hexagonal U2Si in P6/mmm was studied in r²SCAN, where its conventional cell volume equals 53.25 Å³, its number of atoms in the cell equals 3 and its volume per atom equals 17.75 Å³.
trigonal CdPbAsCl in P3m1 was studied in vdW-DF-cx, where its cell volume V equals 214.7 Å³ and its number of atoms in the cell equals 8.
Within r²SCAN+U, monoclinic Sr2CdUO6 in P21/c is found to have a volume of the unit cell (20 atoms) of 300.4 Å³.
Within MACE-MPA-0 (machine-learned potential), cubic Y3NpH8 in Pm-3m (remark: not the ground state) is found to have a unit cell volume of 144.1 Å³, a number of formula units Z of 1 and a volume per atom of 12.01 Å³.
Within SevenNet-l3i5 (machine-learned potential), monoclinic Nb2AsP in Pc is found to have a cell volume V of 135.8 Å³, a number of atoms in the cell of 8 and a volume per atom of 16.97 Å³.
tetragonal Mn2NiCuAs2 in P-4m2 was studied in r²SCAN, where its cell volume (6 atoms) equals 93.36 Å³.
Within EAM (force field), cubic TaFe3 in Fm-3m is found to have a cell volume (Z = 4) of 193.3 Å³.
triclinic CsH6I3 in P-1 was studied in r²SCAN+rVV10, where its cell volume equals 533.4 Å³, its number of atoms in the cell equals 20 and its volume per atom equals 26.67 Å³.
triclinic AgAuN4Te2 in P-1 was studied in HSE06+D3(BJ), where its unit cell volume equals 205.5 Å³ and its number of atoms in the cell equals 8.
Within r²SCAN, trigonal MgHg2ZnTe4 in P3m1 is found to have a conventional cell volume (8 atoms) of 266.4 Å³ and a volume per atom of 33.30 Å³.
Within r²SCAN+rVV10, monoclinic SnMoS4 in Cm is found to have a unit cell volume (Z = 2) of 246.5 Å³.
GaSn2Sb in Pmm2 was studied in r²SCAN+rVV10, where its unit-cell volume equals 101.6 Å³ and its number of formula units Z equals 1.